DFT results

Formula & Symmetry & System & Theory & Remark & Result \\
\hline
Sr$_{3}$Ga$_{4}$O$_{9}$ & P-1, no. 2 & H$_\text{i}$ center & hybrid DFT (HSE06) & - & transition level (-/+) above E$_{v}$ 3.83 eV; transition level (-/+) below E$_{c}$ 0.86 eV \\
α-Li$_{5}$AlO$_{4}$ & - & V$_\text{Li}$ center, 8c position, (x, y, z) = (0.14, 0.1, 0.39) & r²SCAN with HSE06 band edges & further charges may be stable & acceptor level (-/0) above E$_{v}$ 1.96 eV; acceptor level (-/0) below E$_{c}$ 4.67 eV \\
Ga4Sb3As & P-43m & Sb vacancy & hybrid DFT (HSE06) & further charges may be stable & transition level (-/+) above E$_{v}$ 0.36 eV; transition level (-/+) below E$_{c}$ 0.11 eV \\
tungstenite (WS$_{2}$) & P6$_{3}$/mmc, no. 194 & Bi$_\text{S}$ center & r²SCAN+rVV10 with HSE06 band edges & - & acceptor level (-/0) above E$_{v}$ 0.30 eV \\
monoclinic HfO$_{2}$ & - & S$_\text{O}$ center & PBE0 & S_O(+8) may not be converged; the host may rearrange around S_O(+6); S_O(+6) may not be converged & transition level (6+/8+) above E$_{v}$ 0.80 eV \\
cubic Y$_{2}$O$_{3}$ & - & Ca$_\text{Y}$ center & hybrid DFT (HSE06) & the host may rearrange around Ca_Y(+1) & donor level (0/+) above E$_{v}$ 0.37 eV; donor level (0/+) below E$_{c}$ 5.28 eV \\
BaSnS$_{3}$ & Pnma, no. 62 & V$_\text{Ba}$ center & hybrid DFT (HSE06) & - & transition level (0/2+) above E$_{v}$ 0.72 eV; transition level (0/2+) below E$_{c}$ 0.97 eV; transition level (2-/0) above E$_{v}$ 1.10 eV; transition level (2-/0) below E$_{c}$ 0.59 eV \\
zircon-type HfSiO$_{4}$ & - & Y$_\text{Hf}$ center & hybrid DFT (HSE06) & - & acceptor level (-/0) above E$_{v}$ 0.31 eV; acceptor level (-/0) below E$_{c}$ 6.93 eV \\